Computed values

Cu$_2$Pd$_3$Ge (space group Cmmm), -3% uniaxial strain along [010]
functional: HSE
density of electronic states g(E) within roughly 0.2 eV on either side of the Fermi level: 0.198 states/eV per atom
energy difference ΔE with respect to the unstrained lattice: 4.283 meV per atom
σ (uniaxial, tension positive): -3.227 GPa

PdTa (space group P4/nmm)
functional: BLYP
density of electronic states g(E) within roughly 0.2 eV on either side of the Fermi level: 0.723 states/eV per atom
mean magnitude of the group velocity on the Fermi surface: 4.066 10⁵ m/s

CuNi$_2$ (space group P-3m1), +0.75% biaxial strain in the (0001) plane
functional: GGA-PBEsol
density of electronic states g(E) within roughly 0.2 eV on either side of the Fermi level: 1.369 states/eV per atom
mean magnitude of the group velocity on the Fermi surface: 2.433 10⁵ m/s
electron spin polarization in an energy window around E$_F$: -68.53 %
largest local magnetic moment (spin contribution): 0.447 Bohr magnetons
magnetocrystalline anisotropy energy E$_{MCA}$ (positive favors an easy axis): -0.069 meV per atom
MAE density (easy axis if positive): -1.034 MJ/m³

InAg$_2$Au$_3$ (space group P-6m2), +2.25% shear strain between [11-20] and [0001]
functional: GGA-PBEsol
density of electronic states g(E) within roughly 0.2 eV on either side of the Fermi level: 0.279 states/eV per atom
energy difference ΔE with respect to the unstrained lattice: 1.176 meV per atom
tangential stress: 0.841 GPa

GaCuPt$_2$ (space group I4/mmm), (100) facet, 7.9 Å film
functional: r²SCAN+SOC
density of electronic states g(E) within roughly 0.2 eV on either side of the Fermi level: 0.410 states/eV per atom

Cu$_3$Ni$_2$Al (space group P6/mmm)
functional: r²SCAN
density of electronic states g(E) within roughly 0.2 eV on either side of the Fermi level: 0.464 states/eV per atom

PdMoTiHf (space group P4mm), +1.2% biaxial strain in the (001) plane
functional: SCAN
density of electronic states g(E) within roughly 0.2 eV on either side of the Fermi level: 0.652 states/eV per atom
mean magnitude of the group velocity on the Fermi surface: 3.866 10⁵ m/s
energy difference ΔE with respect to the unstrained lattice: 4.300 meV per atom
half-trace of the in-plane stress tensor (compression negative): 3.588 GPa

SnAg$_2$CoTe$_4$ (space group I-42m)
functional: GGA-PBEsol
remark: not the ground state
density of electronic states g(E) within roughly 0.2 eV on either side of the Fermi level: 0.661 states/eV per atom
electron spin polarization in an energy window around E$_F$: -25.36 %
largest local magnetic moment (spin contribution): 1.350 Bohr magnetons

Ir$_2$Ag$_3$Ti$_3$ (space group R-3m)
functional: r²SCAN-L
density of electronic states g(E) within roughly 0.2 eV on either side of the Fermi level: 0.981 states/eV per atom

TaPdTe3S (space group Cm), on the lattice of PtPdTe3S
functional: HSE06+D3(BJ)
density of electronic states g(E) within roughly 0.2 eV on either side of the Fermi level: 0.475 states/eV per atom

AgS$_2$ (space group Pa-3), (001) facet, 15.3 Å film
functional: GGA-PBEsol
density of electronic states g(E) within roughly 0.2 eV on either side of the Fermi level: 0.469 states/eV per atom

MoS$_2$ (space group P4$_2$/mnm)
functional: HSE
density of electronic states g(E) within roughly 0.2 eV on either side of the Fermi level: 0.413 states/eV per atom